Calculations on EuZn2Si2 [Fmmm, #69] with r2SCAN meta-GGA (remark: another spin order may be lower) yield a total spin moment per formula unit of 6.95 μB.
With r2SCAN meta-GGA, we obtain for PdAg4AlO2 [P-3m1, #164] a total spin moment per formula unit of 0.00 μB.